First-principles data

compound & space group & case & theory & result \\
\hline
VFeF$_6$ & R$\bar{3}$ & start: r²SCAN & G0W0@r2SCAN & splitting between majority- and minority-spin conduction band minima in r²SCAN-based G0W0 1.63 eV; energy separation between the spin-up and spin-down valence band maxima in single-shot GW starting from r2SCAN 2.74 eV \\
CdPdCl6 & R-3 & - & r2SCAN+rVV10 & calculated minimum direct band gap 1.20 eV \\